{"formula": "C8 Cr1 Mg3 Nb4", "sg": "R3̄m", "xc": "PBEsol", "bulk modulus [GPa]": 221}
{"formula": "Mn4SiO7", "sg": "P63", "xc": "r2SCAN+U", "energy above hull (E_hull) [meV atom⁻¹]": 44, "volumetric mass density [g/cc]": 4.39, "experimental value": "Mn4SiO7 (welinite): density 4.47 g/cm³"}
{"formula": "SrPd2Ge", "sg": "P63/mmc", "xc": "r²SCAN", "absorption cross section per unit volume of a small sphere in water from 400 to 700 nm [μm²/μm³]": 37, "absorption cross section per unit volume of a small sphere in water from 700 to 1350 nm [μm²/μm³]": 2.9}
{"formula": "Cs1 Er1 Se3 Zn1", "sg": "Cmcm", "case": "point defect V_Cs, Δμ at the growth limit of lowest defect ΔHf", "xc": "r2SCAN+rVV10 with HSE06 band edges", "remark": "further charges may be stable", "charge-state 0 formation energy (EF at the VB maximum) [eV]": 1.40, "charge-state -1 formation energy (EF at the VB maximum) [eV]": 1.57}
{"formula": "BaMgPtGa2", "sg": "Imm2", "xc": "r²SCAN", "absorption cross section per unit volume of a small sphere in water from 400 to 700 nm [μm²/μm³]": 22, "absorption cross section per unit volume of a small sphere in water from 700 to 1350 nm [μm²/μm³]": 4.6}
{"formula": "Pm-3m ScPd3(110) on F-43m ZnS(110)", "xc": "r2SCAN+rVV10", "minimum atom–atom distance between film and substrate [Å]": 2.53, "interface dipole [eV]": -0.915}
{"formula": "Cu2 Ga2 Ni1 Pd1 Zr2", "sg": "P4̄m2", "xc": "r²SCAN", "zirconium 4d density of states at the Fermi energy per eV per zirconium atom": 0.61, "nickel 3d density of states at the Fermi energy per eV per nickel atom": 0.41, "palladium 4d density of states at the Fermi energy per eV per palladium atom": 0.15, "copper 3d density of states at the Fermi energy per eV per copper atom": 0.13, "gallium 4s density of states at the Fermi energy per eV per gallium atom": 0.012, "gallium 4p density of states at the Fermi energy per eV per gallium atom": 0.23}
{"formula": "Ir1 Pd3", "sg": "I4/mmm", "xc": "r²SCAN", "absorption cross section per unit volume of a small sphere in water from 400 to 700 nm [μm²/μm³]": 9.4, "absorption cross section per unit volume of a small sphere in water from 700 to 1350 nm [μm²/μm³]": 1.8}
{"formula": "As1 In2 O5", "sg": "P1̄", "xc": "r²SCAN", "bulk modulus [GPa]": 91}
{"formula": "Co1 Ge1 Ni1 Ti1", "sg": "I4̄m2", "xc": "r2SCAN + spin-orbit coupling", "spin-only magnetisation [T]": 0.29}
{"formula": "Eu1 K5 P4 Ta1", "sg": "Cc", "xc": "r2SCAN+rVV10", "electron DOS mass mde [mₑ]": 2.7, "conduction-band effective DOS at 300 K [cm^-3]": 1.1e+20, "E(next same-spin CB) − E(lowest CB) [eV]": 0.01, "separation between Ec↑ and Ec↓ [eV]": 0.03, "valence-band density-of-states effective mass [mₑ]": 25, "VB effective density of states at 300 K [cm^-3]": 3.1e+21}
{"formula": "Li1 N3", "sg": "R3̄m", "xc": "BEEF-vdW", "calculated largest energy gap near the Fermi level [eV]": 3.822, "calculated HOMO-LUMO gap [eV]": 3.822}
{"formula": "orthorhombic KCN", "sg": "Pmmn", "xc": "SCAN", "formation enthalpy [eV per atom]": -0.38, "experimental value": "KCN (Fm-3m): formation enthalpy -26.9 kcal/mol (298 K)"}
{"formula": "amorphous Al–Ti–Hf–O (25.6 at.% Al, 9.4 at.% Ti, 2.6 at.% Hf and 62.4 at.% O)", "xc": "r2SCAN with HSE06's shift", "remark": "a learned potential made the glass", "calculated Tauc bandgap Eg [eV]": 4.253, "real part of the refractive index at 633 nm": 1.906}
{"formula": "SnGe4", "sg": "R3m", "xc": "r²SCAN", "unit-cell edge length a [Å]": 4.148, "cell length c [Å]": 50.83, "volumetric mass density [g/cc]": 5.384, "average nearest-neighbor distance [Å]": 2.505, "minimum first-shell coordination distance d_min of Sn [Å]": 2.585, "d_max from Sn to its first coordination shell [Å]": 2.654}
{"formula": "beta-Ta₂N", "xc": "r²SCAN", "superconducting gap Δ [meV]": 0.052, "superconducting London penetration depth [nm]": 58, "coherence length ξ [nm]": 1500, "electronic specific heat coefficient γ including electron-phonon enhancement [mJ/(K² mol of formula units)]": 2.9, "spin-summed Fermi-level DOS [per eV per atom]": 0.29, "plasma energy ħω_p [eV]": 4.0}